Within r2SCAN, TiCu<sub>9</sub>In<sub>2</sub> (#166) is found to have a plasma frequency of 3.44 eV, a rms Fermi velocity of 3.77 ×10⁵ m/s, a resistivity times mean free path of 17.7 ×10⁻¹⁶ Ω m², a lowest plasma frequency of 3.24 eV, a highest plasma frequency of 3.53 eV and a resistivity times mean free path along best axis of 17.1 ×10⁻¹⁶ Ω m².
Within r2SCAN, Mg<sub>2</sub>Ir<sub>3</sub>Ge<sub>2</sub> (#166) is found to have a plasma frequency of 4.97 eV, a rms Fermi velocity of 5.67 ×10⁵ m/s, a resistivity times mean free path of 13.7 ×10⁻¹⁶ Ω m², a lowest plasma frequency of 2.01 eV, a highest plasma frequency of 5.91 eV and a resistivity times mean free path along best axis of 10.1 ×10⁻¹⁶ Ω m².
Within r2SCAN+rVV10, Sn<sub>2</sub>Bi (#69) is found to have a plasma frequency of 7.67 eV, a rms Fermi velocity of 11.5 ×10⁵ m/s, a resistivity times mean free path of 10.2 ×10⁻¹⁶ Ω m², a lowest plasma frequency of 6.78 eV, a highest plasma frequency of 8.15 eV and a resistivity times mean free path along best axis of 9.40 ×10⁻¹⁶ Ω m².
Within r2SCAN, Hf<sub>2</sub>RhAl<sub>3</sub> (#166) is found to have a plasma frequency of 4.03 eV, a rms Fermi velocity of 4.11 ×10⁵ m/s, a resistivity times mean free path of 13.4 ×10⁻¹⁶ Ω m², a lowest plasma frequency of 3.75 eV, a highest plasma frequency of 4.53 eV and a resistivity times mean free path along best axis of 10.5 ×10⁻¹⁶ Ω m².
Within r2SCAN, CaPd<sub>2</sub>Si (#62) is found to have a plasma frequency of 3.69 eV, a rms Fermi velocity of 5.01 ×10⁵ m/s, a resistivity times mean free path of 18.9 ×10⁻¹⁶ Ω m², a lowest plasma frequency of 3.34 eV, a highest plasma frequency of 4.28 eV and a resistivity times mean free path along best axis of 14.7 ×10⁻¹⁶ Ω m².
CaMgIr<sub>4</sub> (#216) was studied in r2SCAN, where its plasma frequency equals 3.98 eV, its rms Fermi velocity equals 4.46 ×10⁵ m/s, its resistivity times mean free path equals 15.4 ×10⁻¹⁶ Ω m² and its spin polarisation of current equals 35 %.
Sr3Pd7Cu2 (R-3m) was studied in r2SCAN, where its plasma frequency equals 2.96 eV, its rms Fermi velocity equals 4.21 ×10⁵ m/s, its resistivity times mean free path equals 25.2 ×10⁻¹⁶ Ω m², its lowest plasma frequency equals 2.37 eV, its highest plasma frequency equals 3.21 eV and its resistivity times mean free path along best axis equals 21.5 ×10⁻¹⁶ Ω m².
Within r2SCAN, AgAuTe<sub>2</sub> (#123) is found to have a plasma frequency of 7.53 eV, a rms Fermi velocity of 10.4 ×10⁵ m/s, a resistivity times mean free path of 9.15 ×10⁻¹⁶ Ω m², a lowest plasma frequency of 7.44 eV, a highest plasma frequency of 7.58 eV and a resistivity times mean free path along best axis of 9.05 ×10⁻¹⁶ Ω m².
Within r2SCAN+rVV10, Ba<sub>2</sub>NiBiN (#123) is found to have a plasma frequency of 3.97 eV, a rms Fermi velocity of 6.92 ×10⁵ m/s, a resistivity times mean free path of 23.2 ×10⁻¹⁶ Ω m², a lowest plasma frequency of 0.89 eV, a highest plasma frequency of 6.77 eV and a resistivity times mean free path along best axis of 8.11 ×10⁻¹⁶ Ω m².
Within r2SCAN, Sc2PTe (R3m) is found to have a plasma frequency of 3.00 eV, a rms Fermi velocity of 3.75 ×10⁵ m/s, a resistivity times mean free path of 21.3 ×10⁻¹⁶ Ω m², a lowest plasma frequency of 1.40 eV, a highest plasma frequency of 3.54 eV and a resistivity times mean free path along best axis of 15.7 ×10⁻¹⁶ Ω m².
Within r2SCAN, LaCu2Au10 (Fmmm) is found to have a plasma frequency of 4.48 eV, a rms Fermi velocity of 6.72 ×10⁵ m/s, a resistivity times mean free path of 17.6 ×10⁻¹⁶ Ω m², a lowest plasma frequency of 4.00 eV, a highest plasma frequency of 4.92 eV and a resistivity times mean free path along best axis of 15.4 ×10⁻¹⁶ Ω m².
Within r2SCAN, Sc<sub>2</sub>FeZn<sub>6</sub> (#12) is found to have a plasma frequency of 2.82 eV, a rms Fermi velocity of 3.22 ×10⁵ m/s, a resistivity times mean free path of 21.3 ×10⁻¹⁶ Ω m², a lowest plasma frequency of 2.53 eV, a highest plasma frequency of 3.00 eV and a resistivity times mean free path along best axis of 18.6 ×10⁻¹⁶ Ω m².
Within r2SCAN, Sc6P2S3 (C2/m) is found to have a plasma frequency of 3.10 eV, a rms Fermi velocity of 3.94 ×10⁵ m/s, a resistivity times mean free path of 21.2 ×10⁻¹⁶ Ω m², a lowest plasma frequency of 2.80 eV, a highest plasma frequency of 3.37 eV and a resistivity times mean free path along best axis of 18.1 ×10⁻¹⁶ Ω m².
Within r2SCAN, V<sub>4</sub>Cr (#166) is found to have a plasma frequency of 5.37 eV, a rms Fermi velocity of 3.52 ×10⁵ m/s, a resistivity times mean free path of 6.85 ×10⁻¹⁶ Ω m², a lowest plasma frequency of 5.05 eV, a highest plasma frequency of 5.53 eV and a resistivity times mean free path along best axis of 6.50 ×10⁻¹⁶ Ω m².
Within r2SCAN, NiPt<sub>3</sub> (#166) is found to have a plasma frequency of 7.11 eV, a rms Fermi velocity of 5.99 ×10⁵ m/s, a resistivity times mean free path of 6.73 ×10⁻¹⁶ Ω m², a lowest plasma frequency of 4.31 eV, a highest plasma frequency of 8.16 eV and a resistivity times mean free path along best axis of 5.22 ×10⁻¹⁶ Ω m².
Y4Ag3In (R-3m) was studied in r2SCAN, where its plasma frequency equals 3.73 eV, its rms Fermi velocity equals 4.22 ×10⁵ m/s, its resistivity times mean free path equals 16.1 ×10⁻¹⁶ Ω m², its lowest plasma frequency equals 3.71 eV, its highest plasma frequency equals 3.76 eV and its resistivity times mean free path along best axis equals 16.0 ×10⁻¹⁶ Ω m².